Computed values

According to r2SCAN shifted to the HSE06 gap, monoclinic VPaLiO5 (space group C2/c, No. 15) has a calculated blueshift of the absorption onset from the bandgap of 0.00 eV, a direct optical absorption onset E_onset at 10 μm⁻¹ of 2.53 eV, an optical absorption coefficient for vertical transitions at a wavelength of 589 nm of 0.00 per μm and an ideal solar cell efficiency η (thickness L = 0.5 μm, direct absorption) of 17.6 %.